Compound & Space group & Case & Method & Remark & Result & experiment \\
\hline
WNi & P2_1/m, No. 11 & - & r2SCAN & - & energy above the convex hull 107 meV/atom; atomisation energy per atom 6.25 eV atom⁻¹; Fermi-level density of states 0.84 per eV per atom; Sommerfeld parameter γ from the bare DOS at EF 3.94 mJ/(mol K²); D_calc 15.43 g/cm3; DFT+SOC formation energy 0.077 eV atom⁻¹ & - \\
ZrIrAl5 & P4/mmm, No. 123 & - & r2SCAN & - & energy above the convex hull 20 meV/atom; atomisation energy per atom 5.09 eV atom⁻¹; Fermi-level density of states 0.31 per eV per atom; Sommerfeld parameter γ from the bare DOS at EF 5.18 mJ/(mol K²); D_calc 5.84 g/cm3; DFT+SOC formation energy -0.685 eV atom⁻¹ & - \\
Sc6Ge2SbTe3 & C2/m, No. 12 & - & r2SCAN & - & energy above the convex hull 10 meV/atom; atomisation energy per atom 4.66 eV atom⁻¹; Fermi-level density of states 0.24 per eV per atom; Sommerfeld parameter γ from the bare DOS at EF 6.7 mJ/(mol K²); D_calc 5.27 g/cm3; DFT+SOC formation energy -1.212 eV atom⁻¹ & - \\
CaLa4Zn5 & P4/mmm, No. 123 & - & r2SCAN & - & energy above the convex hull 13 meV/atom; atomisation energy per atom 2.83 eV atom⁻¹; Fermi-level density of states 0.77 per eV per atom; Sommerfeld parameter γ from the bare DOS at EF 18.1 mJ/(mol K²); D_calc 5.87 g/cm3 & - \\
LaFe & Fmmm, No. 69 & - & r2SCAN+rVV10 & - & energy above the convex hull 228 meV/atom; atomisation energy per atom 4.35 eV atom⁻¹; Fermi-level density of states 0.72 per eV per atom; Sommerfeld parameter γ from the bare DOS at EF 3.38 mJ/(mol K²); D_calc 6.20 g/cm3 & - \\
Rh2Ni2Mg3In & Fmmm, No. 69 & - & PBEsol+DMFT & - & Sommerfeld coefficient γ 5.368 mJ/(mol K²) & - \\
ordered Sb2Se2.25S0.75 & P-1, No. 2 & - & r2SCAN+rVV10 & - & heat capacity at constant volume (50 K) 54.5 J/(mol K); heat capacity at constant volume (100 K) 92.5 J/(mol K); heat capacity at constant volume (200 K) 114.5 J/(mol K); heat capacity at constant volume (298 K) 120.0 J/(mol K); heat capacity at constant volume (600 K) 123.5 J/(mol K); heat capacity at constant volume (1000 K) 124.5 J/(mol K) & - \\
Nb3Hf3GeSi2 & P-62m, No. 189 & - & PBEsol+DMFT & - & Sommerfeld coefficient γ 12.141 mJ/(mol K²) & - \\
Sc2ZrAs2 & P4/mbm, No. 127 & - & r2SCAN & - & energy above the convex hull 83 meV/atom; atomisation energy per atom 5.12 eV atom⁻¹; Fermi-level density of states 0.50 per eV per atom; Sommerfeld parameter γ from the bare DOS at EF 5.95 mJ/(mol K²); D_calc 5.59 g/cm3 & - \\
ZrTiCo & P4/nmm & - & r2SCAN & - & energy above the convex hull 72 meV/atom; atomisation energy per atom 5.23 eV atom⁻¹; Fermi-level density of states 0.85 per eV per atom; Sommerfeld parameter γ from the bare DOS at EF 6.03 mJ/(mol K²); D_calc 6.52 g/cm3 & - \\
VSi2 (vanadium disilicide) & Fddd, No. 70 & (100) plane strained biaxially by -1.5% & PBEsol+DMFT & - & Sommerfeld coefficient γ 4.323 mJ/(mol K²) & unstrained VSi2 (P6222): Sommerfeld coefficient 6.06 mJ/(mol K²) (low-temperature specific heat) \\
a-Ti0.4Al0.35C0.25 & - & - & r2SCAN & a learned potential made the glass & vibrational entropy S_vib at 300 K 2.54 k_B per atom; zero-point energy 59.1 meV/atom & - \\
Al2IrO6 & P42/mnm & - & r2SCAN & - & energy above the convex hull 42 meV/atom; atomisation energy per atom 5.62 eV atom⁻¹; Fermi-level density of states 0.13 per eV per atom; Sommerfeld parameter γ from the bare DOS at EF 2.70 mJ/(mol K²); D_calc 6.67 g/cm3; DFT+SOC formation energy -2.147 eV atom⁻¹ & - \\
Ba4OCl6 & P63mc & - & r2SCAN+rVV10 & - & phonon entropy at 50 K 65 J/(mol K); phonon entropy at 100 K 174 J/(mol K); phonon entropy at 200 K 331 J/(mol K); phonon entropy at 298 K 433 J/(mol K); phonon entropy at 600 K 620 J/(mol K); phonon entropy at 1000 K 759 J/(mol K) & - \\
Mg2PdAu2 & C2/m, No. 12 & - & r2SCAN & - & energy above the convex hull 54 meV/atom; atomisation energy per atom 3.42 eV atom⁻¹; Fermi-level density of states 0.24 per eV per atom; Sommerfeld parameter γ from the bare DOS at EF 2.85 mJ/(mol K²); D_calc 10.9 g/cm3; DFT+SOC formation energy -0.558 eV atom⁻¹ & - \\
La2Co2ZnCd & P-3m1, No. 164 & - & PBEsol+DMFT & - & Sommerfeld coefficient γ 20.724 mJ/(mol K²) & - \\